beta-GeSe₂ in P2₁/c, aluminum at the germanium position, 4e site (0.33, 0.69, 0.23) by r2SCAN+rVV10 with HSE06 band edges → spectral width of the emission at T = 300 K (e⁻ capture, initial q = 0) 0.28 eV
CePdHg in P-62m by r²SCAN → maximum integrated spin magnetization within an atomic sphere 0.96 Bohr magnetons